Computed values

Formula  Symmetry  Method  Calculated G0W0 band gap without excitonic effects [eV]
geikielite (MgTiO3)  R-3  G0W0@r2SCAN, before the exciton  5.92
Y3InO6  No. 148  G0W0@r2SCAN, before the exciton  5.71